Computed values

Within r²SCAN, Rb2CaO2 [Ibam, #72] is found to have a net moment of 0.00 μB/atom. Within r2SCAN+rVV10, Fe4GaSb [P3m1, #156] is found to have a net moment of 1.58 μB/atom. Within r2SCAN+U, Mn6O5F7 [C2] is found to have a net moment of 0.00 μB/atom. kusachiite (Bi2CuO4) was studied in r2SCAN+U, where its net moment equals 0.00 μB/atom. B4O5S [P1, #1] was studied in r2SCAN+rVV10, where its net moment equals 0.00 μB/atom. K5Eu3Cl12 [P-62m, #189] was studied in r2SCAN+rVV10, where its net moment equals 0.00 μB/atom. Within r²SCAN, CaMg2N2 [P-3m1, #164] is found to have a net moment of 0.00 μB/atom. NaCrP2O7 [P21/c] was studied in r2SCAN+U, where its net moment equals 0.00 μB/atom. Within r²SCAN, PdNiF6 [R-3] (+1.5% shear strain between [0001] and [11-20]) is found to have a net moment of 0.25 μB/atom. When unstrained PdNiF6 (LiSbF6 type, R-3) is measured, the saturation moment per atom is 0.177 μB (4.2 K, magnetization vs 1/H). Within r2SCAN+U, Cr2ReO6 [P42/mnm, #136] is found to have a net moment of 0.78 μB/atom. Within r²SCAN, Gd3AlS6 [Cmc21, #36] is found to have a net moment of 0.00 μB/atom. CrMoO4F [P4/nmm, #129] was studied in r2SCAN+U, where its net moment equals 0.00 μB/atom.